Calculated properties

the Bethe-Salpeter equation (on r2SCAN's bands, from HSE06's gap) run on scandium hafnium oxide Sc2Hf5O13 (space group P1), gap: HSE06 finished: first bright exciton energy (based on the HSE06 gap) = 5.52 eV
the Bethe-Salpeter equation (on r2SCAN's bands, from HSE06's gap) run on KY(CO3)F2 (space group R3m), gap: HSE06 finished: first bright exciton energy (based on the HSE06 gap) = 6.04 eV
the Bethe-Salpeter equation (on r2SCAN's bands, from HSE06's gap) run on TlAuF4 (space group P4/mbm), gap: HSE06 finished: first bright exciton energy (based on the HSE06 gap) = 2.14 eV
the Bethe-Salpeter equation (on r2SCAN's bands, from HSE06's gap) run on Ba2GaSbS5 (space group Pnma), gap: HSE06 finished: first bright exciton energy (based on the HSE06 gap) = 2.80 eV